Computed values

formula & space group & method & remark & result \\
\hline
Ca$_{2}$Pd$_{3}$CuSi$_{4}$ & #115 & r2SCAN & - & formation energy relative to the convex hull 62 meV/atom; E$_{coh}$ 4.56 eV per atom; N(E$_{F}$) 0.42 per eV per atom; bare linear specific-heat coefficient γ$_{b}$ 9.9 mJ/(mol K²); calculated density 5.57 g cm⁻³ \\
Al$_{2}$TeSe$_{4}$ & #87 & r2SCAN+rVV10 & - & heat capacity at 50 K and constant volume 58.8 J/(mol K); heat capacity at 100 K and constant volume 107.1 J/(mol K); heat capacity at 200 K and constant volume 147.0 J/(mol K); heat capacity at 298 K and constant volume 160.3 J/(mol K); heat capacity at 600 K and constant volume 170.8 J/(mol K); heat capacity at 1000 K and constant volume 172.9 J/(mol K) \\
PdZr3S6 & R-3 & r2SCAN & - & formation energy relative to the convex hull 28 meV/atom; E$_{coh}$ 5.48 eV per atom; N(E$_{F}$) 0.12 per eV per atom; bare linear specific-heat coefficient γ$_{b}$ 2.9 mJ/(mol K²); calculated density 4.55 g cm⁻³ \\
CrMoCo$_{8}$ & #83 & PBEsol+DMFT & - & linear specific heat coefficient γ 110.4 mJ/(mol K²) \\
KNiUTe$_{3}$ & #63 & r2SCAN+rVV10 & - & formation energy relative to the convex hull 35 meV/atom; E$_{coh}$ 4.10 eV per atom; N(E$_{F}$) 0.31 per eV per atom; bare linear specific-heat coefficient γ$_{b}$ 4.32 mJ/(mol K²); calculated density 6.44 g cm⁻³; SOC-corrected formation energy -0.873 eV per atom \\
CaRh$_{2}$Al$_{8}$ & #55 & r2SCAN & - & formation energy relative to the convex hull 4 meV/atom; E$_{coh}$ 4.43 eV per atom; N(E$_{F}$) 0.14 per eV per atom; bare linear specific-heat coefficient γ$_{b}$ 3.7 mJ/(mol K²); calculated density 4.06 g cm⁻³ \\
LiMgBN$_{2}$ & #119 & a learned potential, harmonic, on a structure that the potential relaxed and DFT didn't & - & upper-to-lower edge frequency ratio of the lowest phonon band gap (machine-learning potential, 1 if no gap) 1.08; vibrational zero-point energy calculated with a machine learning force field 100.2 meV/atom; MLIP vibrational entropy S$_{vib}$ at 298 K 65.5 J/(mol K) \\
(SF3)(BF4) & R3m & r2SCAN+rVV10, harmonic & - & edge wavenumber ratio ν$_{high}$/ν$_{low}$ for the first gap in the r2SCAN lattice vibration spectrum (1 in the absence of a gap) 1.19; E$_{ZPE}$ (r2SCAN) 79.2 meV/atom; r2SCAN vibrational entropy at 298 K 213.3 J/(mol K) \\
Ag2MgSnTe4 & I-42m & first-order quasi-harmonic phonons in HSE06 (with r2SCAN's k-mesh correction) & - & average linear thermal expansion coefficient at 300 K (HSE06) 7.9 ppm/°C; average linear CTE (300–1000 K, HSE06) 8.3 ppm/°C; HSE06 Grüneisen parameter γ at 300 K 0.76; HSE06 thermal pressure coefficient at 300 K 0.90 MPa/K; K$_{R}$ (300 K, HSE06) 37.2 GPa; C$_{p}$(300 K) from HSE06 194.4 J/(mol K) \\
CoPt2 & I41/amd & PBEsol+DMFT & - & linear specific heat coefficient γ 53.61 mJ/(mol K²) \\
silicon boron oxide glass (Si$_{0.63}$B$_{0.37}$O$_{1.815}$) & - & r2SCAN+rVV10 & a learned potential made the glass & lattice vibrational entropy at 300 K 1.67 k_B per atom; zero-point energy per atom 114 meV/atom \\
VPd$_{3}$ & #221 & PBEsol+DMFT & not the ground state & linear specific heat coefficient γ 73.40 mJ/(mol K²) \\